Calculated properties

Compound; Space group; Method; Result
Ba2MnO2(CO3); Pmc21; r2SCAN; volume of the unit cell (Z = 2) 266.2 Å³
chalcopyrite-type zinc germanium phosphide; -; r2SCAN; "conventional cell volume 318.2 Å³; number of atoms in the cell 16; volume per atom 19.89 Å³"
Ni3Si (trinickel silicide); Pm-3m; r2SCAN; "conventional cell volume 41.60 Å³; number of atoms in the cell 4"
MoWO5; I4mm; MACE-MPA-0 (machine-learned potential); "volume of the conventional unit cell 263.9 Å³; number of atoms in the cell 14; volume per atom 18.85 Å³"
Th3Si2; P4/mbm; vdW-DF-cx; unit cell volume (Z = 2) 250.0 Å³
orthorhombic strontium stannate; Pnma; r2SCAN; conventional cell volume (Z = 4) 265.0 Å³
Ta2RhNi8; P-1; MACE-MPA-0 (machine-learned potential); "unit cell volume 136.0 Å³; number of atoms in the cell 11"
InGa3Sn3; R-3; r2SCAN; cell volume (hexagonal axes, 42 atoms) 1010 Å³
ZrSi3; I4/mmm; PBE; "volume of the conventional unit cell (8 atoms) 128.3 Å³; volume per atom 16.04 Å³"
InVO4 (indium vanadate); I4_1/a; HSE06; cell volume V (Z = 4) 263.2 Å³
AgGaP2Se6; C2; r2SCAN+D3(BJ); "cell volume V (Z = 2) 472.0 Å³; volume per atom 23.60 Å³"
Sc2Zr3Zn2; R3m; r2SCAN; unit-cell volume (hexagonal axes, Z = 3) 434.8 Å³
CsK2Cu3As2; R-3m; PBE; "volume of the conventional unit cell (hexagonal axes) 647.5 Å³; number of formula units Z 3"
SrGa2S4 (strontium thiogallate); Fddd; vdW-DF-cx; "volume of the unit cell 5156 Å³; number of formula units Z 32"
Ca2AlBiO6; Fm-3m; HSE06; "volume of the unit cell 478.5 Å³; number of atoms in the cell 40; volume per atom 11.96 Å³"
Na3Cl2Br; I4/mmm; SevenNet-0 (machine-learned potential); "cell volume 294.8 Å³; number of formula units Z 2"
Hf2Al3; Fdd2; r2SCAN; volume of the unit cell (40 atoms) 716.4 Å³
YNi2B2C (yttrium nickel borocarbide); I4/mmm; r2SCAN; "unit cell volume 128.8 Å³; number of atoms in the cell 12"
ZrCd; P4/nmm; PBE; unit cell volume (Z = 2) 88.87 Å³
ZnO2; Pa-3; BLYP; "unit cell volume 125.9 Å³; number of formula units Z 4"
cubic BaCl2; Fm-3m; PBE+D3(BJ); "unit cell volume 390.3 Å³; number of formula units Z 4"
Cd2Cr3RhTe8; C2/c; r2SCAN; "unit-cell volume 1565 Å³; number of formula units Z 4; volume per atom 27.94 Å³"
Cs5HI4; P4/m; r2SCAN+rVV10; volume of the unit cell (Z = 1) 439.2 Å³
Al3P2As; Cm; r2SCAN; unit-cell volume (Z = 4) 511.2 Å³